DFT results

Q: What does DFT (r2SCAN) give for Ca3Si2As4 [P2_1/c, #14]?
A: The volume of the conventional unit cell is 856.1 Å³ and the number of atoms in the cell is 36.